{"formula": "LaScB2S6", "sg": "R-3, no. 148", "xc": "GGA-PBEsol", "volume of the unit cell (hexagonal axes, 30 atoms) [Å³]": 643.4, "volume per atom [Å³]": 21.45}
{"formula": "HgIn4Sb4Te", "sg": "Cm, no. 8", "xc": "N12", "volume of the unit cell [Å³]": 701.7, "number of atoms in the cell": 20}
{"formula": "AlAsO4", "sg": "F-43m, no. 216", "xc": "r²SCAN", "volume of the unit cell (Z = 4) [Å³]": 476.5, "volume per atom [Å³]": 19.85}
{"formula": "Ba2MgAg3Sb4 (barium magnesium silver antimonide)", "sg": "P-4m2, no. 115", "xc": "r2SCAN+rVV10", "volume of the unit cell (Z = 1) [Å³]": 273.8, "volume per atom [Å³]": 27.38}
{"formula": "Be(HCO3)2", "sg": "C2/c", "xc": "r2SCAN+rVV10", "volume of the unit cell [Å³]": 398.2, "number of atoms in the cell": 44}
{"formula": "K2ZnGeTe4", "sg": "I-42m", "xc": "r²SCAN", "volume of the unit cell (16 atoms) [Å³]": 519.8}
{"formula": "WCoP2 (tungsten cobalt phosphide)", "sg": "P63/mmc, no. 194", "xc": "r²SCAN", "volume of the unit cell [Å³]": 104.6, "number of formula units Z": 2, "volume per atom [Å³]": 13.07}
{"formula": "Ga5AlP4Sb2", "sg": "Pmm2", "xc": "GGA-PBEsol", "volume of the unit cell (Z = 1) [Å³]": 272.5}
{"formula": "Y5In intermetallic", "sg": "P4/mmm, no. 123", "xc": "r²SCAN", "volume of the unit cell (Z = 1) [Å³]": 186.7}
{"formula": "TiAu4 intermetallic", "sg": "I4/m, no. 87", "xc": "EAM (force field)", "volume of the unit cell [Å³]": 174.2, "number of formula units Z": 2}
{"formula": "InAsTe3", "sg": "P3m1, no. 156", "xc": "r2SCAN+rVV10", "volume of the unit cell (Z = 1) [Å³]": 150.2, "volume per atom [Å³]": 30.04}
{"formula": "ZrHgH2 (zirconium mercury hydride)", "sg": "R-3m, no. 166", "xc": "r²SCAN", "volume of the unit cell (hexagonal axes) [Å³]": 152.6, "number of formula units Z": 3}